DFT results

We ran r²SCAN on MgPt$_2$ intermetallic (C2/m) and found that its imaginary part of the interband dielectric function at 3 eV is 14 and its imaginary part of the interband dielectric function at 5 eV is 5.6.